1. Sr3La2Sb4 (space group Pnma): r2SCAN meta-GGA conventional cell volume (Z = 4) 1266 Å³
2. Sn2SeTe (space group Cm): rev-vdW-DF2 conventional cell volume 239.6 Å³, number of formula units Z 2
3. NdTl (space group Cmcm): DFT (PBE) conventional cell volume 253.3 Å³, number of atoms in the cell 8
4. CsZnAs (space group P4/nmm): r2SCAN+rVV10 conventional cell volume 165.1 Å³, number of formula units Z 2
5. SrNiPdSi (space group R3m): PET-OMat-S (machine-learned potential) conventional cell volume (hexagonal axes) 240.9 Å³, number of formula units Z 3, volume per atom 20.08 Å³
6. BaRu2GeP (space group I4mm): HSE06 hybrid DFT conventional cell volume 201.7 Å³, number of formula units Z 2
7. Sr2SnSb2 (space group Immm): PET-OMAD-S (machine-learned potential) conventional cell volume 314.1 Å³, number of formula units Z 2
8. BaZnSbTe4 (space group P21/c): r2SCAN meta-GGA conventional cell volume 1066 Å³, number of formula units Z 4, volume per atom 38.08 Å³
9. Ti2W2NiCu3 (space group I4mm): DFT (PBE) conventional cell volume (16 atoms) 224.6 Å³, volume per atom 14.04 Å³
10. Ta5Ge (space group Cmmm): r2SCAN+SOC conventional cell volume 209.5 Å³, number of atoms in the cell 12
11. Zr3N2Se2Br2 (space group R-3m): r2SCAN+rVV10 conventional cell volume (hexagonal axes) 566.2 Å³, number of atoms in the cell 27
12. Ta3W2C5 (space group Immm): r2SCAN meta-GGA conventional cell volume (Z = 2) 216.1 Å³
13. Cs2RbCoF6 (space group Immm): r2SCAN+U conventional cell volume 387.0 Å³, number of atoms in the cell 20
14. cubic CsPbCl3 (space group Pm-3m): DFT (PBE) conventional cell volume (Z = 1) 191.3 Å³, volume per atom 38.25 Å³
15. Nb12N13 (space group C2/m): r2SCAN meta-GGA conventional cell volume 1640 Å³, number of atoms in the cell 150, volume per atom 10.93 Å³
16. InGaAlAs3 (space group P3m1): DFT (PBE) conventional cell volume (Z = 1) 153.2 Å³, volume per atom 25.53 Å³